r2SCAN+D3(BJ) predicts that Pt3TeSSe4 (Cm) has an average distance from S to its 3 nearest neighbors of 2.420 Å and an average distance from Te to its 3 nearest neighbors of 2.637 Å.